{"formula": "C5H9NSe3S", "sg": "P1, triclinic", "xc": "PBEsol+D3(BJ)", "calculated smallest direct gap [eV]": 1.511}
{"formula": "phosphorus(III) fluoride (PF3)", "sg": "Ama2, orthorhombic", "case": "biaxially strained by +0.75% in the (100) plane", "xc": "rev-vdW-DF2", "effective mass of electrons [m_0]": 2.12}
{"formula": "ferroelectric orthorhombic hafnium dioxide", "case": "pressurized to 10 GPa", "xc": "DFT-PBEsol", "min. optical phonon freq. at Γ (imag. as negative) [cm^-1]": 135.4, "average lattice thermal conductivity at room temperature [W/(m·K)]": 17.15, "mean κ_lat of the monoisotopic crystal at room temperature [W/(m·K)]": 17.23, "lab value": "HfO2 (monoclinic, P21/c) at ambient pressure: thermal conductivity = 1.14 W/(m K)"}
{"formula": "Ba2HfTiO6", "sg": "P4mm, tetragonal", "xc": "DFT (r2SCAN)", "maximum squared thickness-shear coupling factor [%]": 1.9, "largest effective e31 of a substrate-clamped film [C m⁻²]": 0.59, "maximum energy harvesting figure of merit [GPa]": 1.5}
{"formula": "BaAgSn3", "sg": "I4mm", "xc": "DFT (r2SCAN)", "spectral reflectance R(λ) at 450 nm [%]": 56, "spectral reflectance R(λ) at 550 nm [%]": 57, "spectral reflectance R(λ) at 633 nm [%]": 57, "spectral reflectance R(λ) at 650 nm [%]": 57}
{"formula": "Cu3Au-type Ni3Pt(111) slab", "xc": "RPBE", "E_ads(H) from RPBE [eV]": -0.38, "ΔE_ads(OH) at the RPBE level [eV]": 0.13, "RPBE-calculated ΔE_ads(H) − ΔE_ads(OH) [eV]": -0.50}
{"formula": "Ta2NbFe3", "sg": "P4/mmm, tetragonal", "xc": "DFT (r2SCAN)", "average Ta Bader charge [e]": 0.82, "average Nb Bader charge [e]": 0.81, "average Fe Bader charge [e]": -0.82}
{"formula": "Au2PuBr6", "sg": "C2/c, monoclinic", "xc": "r2SCAN+rVV10", "total DOS at the Fermi energy calculated with SOC [per eV per atom]": 0.59}